Computed values

Zr2SBr2 (P63/mmc) was studied in r2SCAN+D4, where its unit-cell volume equals 222.4 Å³, its number of atoms in the cell equals 10 and its volume per atom equals 22.24 Å³.

Within PBEsol, NbRu2Al (P4/mmm, no. 123) is found to have a cell volume V of 57.42 Å³, a number of atoms in the cell of 4 and a volume per atom of 14.36 Å³.